derived from diffusion Monte Carlo on cohesion (with LDA's fixed nodes) and from the RPA on formation and cohesion (on r²SCAN's orbitals) run on Mg3Al2Se6 in R3 finished: RPA underestimation of the cohesive energy = 0.22 eV atom⁻¹